At the r²SCAN + spin-orbit coupling level, electron carriers in Ga1 Nb2 Rh2 Sb1 in I-42d, No. 122 (remark: The undoped crystal's own electrons and holes change the coefficient by 10 μV/K or more up to 10¹⁸ per cm³ at 600 K and up to 10¹⁹ at 900 K, and the second set's often at heavier doping and lower temperature too. Those values hang on the gap, and on giving electrons and holes the same relaxation time. HSE06 gives these bands a gap of 0.91 eV) shows a Seebeck coefficient α for a doping density of 1e+18/cm³ at room temperature of -417 uV/K, a Seebeck coefficient α for a doping density of 1e+19/cm³ at room temperature of -235 uV/K, a Seebeck coefficient α for a doping density of 1e+20/cm³ at room temperature of -93 uV/K and a Seebeck coefficient α for a doping density of 1e+21/cm³ at room temperature of -23 uV/K. At the HSE06 + spin-orbit coupling level, holes in Na2MgB4N4H20 in I41/a (remark: The holes are so heavy that they may hop rather than move in bands, which the calculation assumes) shows a Seebeck coefficient α for a doping density of 1e+18/cm³ at room temperature of 761 uV/K, a Seebeck coefficient α for a doping density of 1e+19/cm³ at room temperature of 563 uV/K, a Seebeck coefficient α for a doping density of 1e+20/cm³ at room temperature of 364 uV/K and a Seebeck coefficient α for a doping density of 1e+21/cm³ at room temperature of 167 uV/K. According to HSE06 + spin-orbit coupling, electrons in Pb(OH)Br in Pnma has a Seebeck coefficient α for a doping density of 1e+18/cm³ at room temperature of -580 uV/K, a Seebeck coefficient α for a doping density of 1e+19/cm³ at room temperature of -383 uV/K, a Seebeck coefficient α for a doping density of 1e+20/cm³ at room temperature of -194 uV/K and a Seebeck coefficient α for a doping density of 1e+21/cm³ at room temperature of -56 uV/K. At the HSE06 + spin-orbit coupling level, electron carriers in Hf1 O4 Zn2 in C2/m, No. 12 shows a Seebeck coefficient α for a doping density of 1e+18/cm³ at room temperature of -367 uV/K, a Seebeck coefficient α for a doping density of 1e+19/cm³ at room temperature of -180 uV/K and a Seebeck coefficient α for a doping density of 1e+20/cm³ at room temperature of -53 uV/K.